[r2SCAN+rVV10] PrMg(100) [Pm-3m]/TiSi2(010) [Cmcm]: work of separation = 2.75 J/m², shortest distance across = 2.76 Å, contact potential = -2.72 eV
[r2SCAN+rVV10] Ni(111) on CaZrO3(001) (orthorhombic perovskite structure) (remark: this method failed a lab check: a work of adhesion's change between two substrates): work of separation = 1.46 J/m², work of adhesion (at most twice the metal's surface energy) = 1.46 J/m², contact angle = 114 degrees
[r2SCAN+rVV10] ZnS(110) [F-43m]/LaAsTe(001) [Pnma]: work of separation = 0.64 J/m², shortest distance across = 2.59 Å, interface dipole = 0.53 eV
[r2SCAN+rVV10] Co(10-10) [P63/mmc]/Os(10-11) [P63/mmc], lattice match 3: work of separation = 5.27 J/m², shortest distance across = 2.36 Å, contact potential = -0.605 eV
[r2SCAN+rVV10] InGaP2(112) [P-4m2] [zincblende (110)]/GdTaO4(001) [P2/c]: work of separation = 0.70 J/m², shortest distance across = 1.93 Å, interface dipole = 0.55 eV
[r2SCAN+rVV10] Pnma Ni2Si(100) on Fm-3m Cu(110), fit 2: work of separation = 3.90 J/m², shortest distance across = 2.33 Å, contact potential = -0.0270 eV
[r2SCAN+rVV10] TaN(100) [Fm-3m]/GdGaO3(001) [Pnma] (remark: this method failed a lab check: work of separation): work of separation = 2.35 J/m²
[r2SCAN+rVV10] Sr3SnO(100) [Pm-3m]/ZrB2(11-20) [P6/mmm], lattice match 2: work of separation = 2.13 J/m², shortest distance across = 2.39 Å, contact potential = -1.17 eV
[r2SCAN+rVV10] Ba2ZnBi2(010) [Ibam]/CdS(11-20) [P63mc]: work of separation = 0.90 J/m², shortest distance across = 2.95 Å, interface dipole = -2.41 eV
[r2SCAN+rVV10] MoC(10-11) [P-6m2]/CaGa2As2(10-14) [R-3m] (remark: this method failed a lab check: work of separation): work of separation = 1.83 J/m²
[r2SCAN+rVV10] Pm-3m Ba3SnO(110) on P-31m Ta2N(10-10): work of separation = 1.47 J/m², shortest distance across = 2.77 Å, contact potential = -2.26 eV
[r2SCAN+rVV10] Fm-3m Rh(100) on P2/c YTaO4(001) (remark: this method failed a lab check: work of separation): work of separation = 1.56 J/m²
[r2SCAN+rVV10] AlAs(110) [F-43m]/WSe2(0001) [P63/mmc], lattice match 2: work of separation = 0.244 J/m², shortest distance across = 3.52 Å, interface dipole = 0.0199 eV
[r2SCAN+rVV10] GaP(110) [F-43m]/AlNbO4(20-1) [C2/m]: work of separation = 0.37 J/m², shortest distance across = 2.07 Å, interface dipole = 0.76 eV
[r2SCAN+rVV10] Zr(10-11) [P63/mmc]/Na(110) [Im-3m]: work of separation = 1.24 J/m², shortest distance across = 3.28 Å, contact potential = 0.823 eV
[r2SCAN+rVV10] Lu2SiO5(20-1) [C2/c]/WSe2(0001) [P63/mmc]: work of separation = 0.383 J/m², shortest distance across = 2.74 Å, interface dipole = 0.141 eV
[r2SCAN+rVV10] Ge(110) [Fd-3m]/Mg3NF3(100) [Pm-3m], lattice match 2: work of separation = 0.484 J/m², shortest distance across = 2.05 Å, interface dipole = 1.79 eV
[r2SCAN+rVV10] ZnGeP2(100) [I-42d]/BeSe(110) [F-43m]: work of separation = 0.385 J/m², shortest distance across = 2.04 Å, interface dipole = -0.827 eV
[r2SCAN+rVV10] Pm-3m BaZrO3(110) on Pnma LaYO3(100): work of separation = 2.73 J/m², shortest distance across = 2.11 Å, interface dipole = 0.422 eV
[r2SCAN+rVV10] Th3P4(100) [I-43d]/CuAlTe2(001) [I-42d], lattice match 2: work of separation = 1.18 J/m², shortest distance across = 2.29 Å, interface dipole = -2.43 eV
[r2SCAN+rVV10] C(0001) [P63/mmc]/MgSe(100) [Fm-3m] (remark: this method failed a lab check: work of separation): work of separation = 0.323 J/m²
[r2SCAN+rVV10] P2/c Lu2WO6(101) on Pnma TcP3(100): work of separation = 1.29 J/m², shortest distance across = 1.64 Å, interface dipole = -0.53 eV
[r2SCAN+rVV10] R-3m GeSb2Te4(0001) on Fm-3m MgO(100): work of separation = 0.324 J/m², shortest distance across = 3.41 Å, interface dipole = 0.127 eV
[r2SCAN+rVV10] Fe(110) [Im-3m]/P2O5(100) [Pnma] (remark: this method failed a lab check: work of separation): work of separation = 0.319 J/m²